When Zr2CrPt9 in P4/mmm is calculated with r2SCAN, the m(Cr) is 3.38 Bohr magnetons.